Crystal; Space group; Method; Remark; Result
Nb5C4N; I4/m; DFT (r2SCAN); -; magnetic moment per formula unit 0.00 μB
GaAgRb₂F₆; No. 225; DFT (r2SCAN); -; magnetic moment per formula unit 0.00 μB
Y2IrH2; I4/mmm; DFT (r2SCAN); the magnetic order is undecided; total spin moment 0.09 μB per formula unit
GaZn₂LiSe₄; No. 82; r2SCAN+rVV10; -; total magnetic moment per formula unit 0.00 μB